ScTi4N5 [I4/m]; PBEsol with the coupling to phonons; γ 15.29 mJ/(mol K²)
hafnium silicon selenide [P4/nmm, no. 129]; PBEsol with the coupling to phonons (remark: relaxed again to a c axis 11% shorter than its try's); γ 1.18 mJ/(mol K²)